DFT results

CuNOF4 (space group #2)
functional: BSE on r²SCAN
O K-edge XLD: 14.18 Mb
BSE depth of the lowest-energy O K-edge XAS peak below the CBM: 4.3 eV